First-principles data

Task: estimate the LDA result for VMn2As (space group Fm-3m).
Answer: DOS within ~0.4 eV of E_F 0.589 states/eV per atom

Q: What does BEEF-vdW give for Sc5IrPt4 intermetallic (space group P4/mmm, No. 123)?
A: The DOS within ~0.4 eV of E_F is 0.645 states/eV per atom.

Q: What does LDA give for rock-salt ScSe (space group Fm-3m)?
A: The DOS within ~0.4 eV of E_F is 0.619 states/eV per atom.

Task: estimate the HSEsol result for a Ba dopant on a La site in LaScGa2 intermetallic (space group P4/mmm, No. 123) (1 in 8).
Answer: DOS within ~0.4 eV of E_F 0.477 states/eV per atom

Task: estimate the mBEEF result for VO2 (space group Cmcm) (remark: doubtful: the cells may be in different spin or electronic states, so their differences needn't come from the stated change).
Answer: DOS within ~0.4 eV of E_F 0.379 states/eV per atom

Task: estimate the r2SCAN result for a Hf dopant on a Ta site (next to 12 Co, 1 Ta and 3 W) in Ta3WCo8 intermetallic (space group P3m1, No. 156) (1 in 9).
Answer: DOS within ~0.4 eV of E_F 1.363 states/eV per atom

Task: estimate the HISS result for a C dopant on a N site (site 1 of 3) in In2Al2N3P (space group Pm, No. 6) (1 in 12).
Answer: DOS within ~0.4 eV of E_F 0.118 states/eV per atom

Q: What does r2SCAN give for a neutral Pt monovacancy (5-fold site) in Y2CrPt3Si4 (yttrium chromium platinum silicide) (space group P-4m2, No. 115) (30-atom cell)?
A: The DOS within ~0.4 eV of E_F is 0.350 states/eV per atom, the spin polarisation near the Fermi level is -1.67 %, the net spin magnetic moment per cell is 8.239 μB and the largest atomic spin magnetic moment is 2.879 μB.

Q: What does r2SCAN give for an Al dopant on an As site (4-fold site) in Sr2MgRh4As3 (strontium magnesium rhodium arsenide) (space group C222, No. 21) (1 in 9)?
A: The DOS within ~0.4 eV of E_F is 0.525 states/eV per atom.

Q: What does HSE12 give for a W dopant on a Zr site (next to 6 N) in HfZr3CN3 (space group P4mm, No. 99) (1 in 12)?
A: The DOS within ~0.4 eV of E_F is 0.225 states/eV per atom.

Task: estimate the PBEsol result for Ni5Cu3In4 intermetallic (space group P3m1, No. 156) (at 12 GPa).
Answer: DOS within ~0.4 eV of E_F 0.503 states/eV per atom

Q: What does r2SCAN give for Nb4WSi3 (space group I4/mcm)?
A: The DOS within ~0.4 eV of E_F is 0.537 states/eV per atom.

Q: What does HSE06 give for SrCu2O3 (strontium copper oxide) (space group Cmmm, No. 65)?
A: The DOS within ~0.4 eV of E_F is 0.241 states/eV per atom.

Task: estimate the HSE12s result for CoAg7 (space group Fmmm).
Answer: DOS within ~0.4 eV of E_F 0.251 states/eV per atom and largest atomic spin magnetic moment 2.075 μB

Q: What does HSE06 give for an Ir dopant on a Ge site in Ti4Co7Ge6 (titanium cobalt germanide) (space group Im-3m, No. 229) (1 in 12)?
A: The DOS within ~0.4 eV of E_F is 0.259 states/eV per atom.

Task: estimate the rVV10 result for a Br dopant on a Se site (site 2 of 6) in HfZr3Se6Te2 (space group P3m1, No. 156) (1 in 18).
Answer: DOS within ~0.4 eV of E_F 0.287 states/eV per atom

Task: estimate the r2SCAN result for Al8N2P4SbAs (space group Fmm2) (+4.5% uniaxial strain along [001]).
Answer: DOS within ~0.4 eV of E_F 0.063 states/eV per atom, ΔE vs. the undeformed cell 9.823 meV/atom and longitudinal stress in uniaxial tension (+) or compression (−) 3.923 GPa

Task: estimate the LDA+SOC result for TaNb2Ni2Al7 intermetallic (space group Cm, No. 8) (at 8 GPa).
Answer: DOS within ~0.4 eV of E_F 0.583 states/eV per atom

Q: What does optB88-vdW give for a neutral B interstitial defect in In3S4 (indium sulfide) (space group P-1, No. 2) (35-atom cell)?
A: The DOS within ~0.4 eV of E_F is 0.157 states/eV per atom.

Q: What does HISS give for 1T-PtSe2 (space group P-3m1)?
A: The DOS within ~0.4 eV of E_F is 0.176 states/eV per atom.

Q: What does optB88-vdW give for Zr5Bi4 intermetallic (space group P6_3/mcm, No. 193)?
A: The DOS within ~0.4 eV of E_F is 0.688 states/eV per atom.

Task: estimate the SOGGA result for a neutral H interstitial defect in La2ScZn intermetallic (space group P4mm, No. 99) (32-atom cell).
Answer: DOS within ~0.4 eV of E_F 1.236 states/eV per atom

Task: estimate the MS1 result for ZrNbMn4 intermetallic (space group P-3m1, No. 164) (remark: doubtful: the cells may be in different spin or electronic states, so their differences needn't come from the stated change).
Answer: DOS within ~0.4 eV of E_F 1.011 states/eV per atom

Task: estimate the HSE06 result for Y3PSbAs (space group P4/mmm, No. 123) (1 + 1 superlattice) (remark: doubtful: the k-mesh, or the interpolation on it, may be too coarse).
Answer: DOS within ~0.4 eV of E_F 0.069 states/eV per atom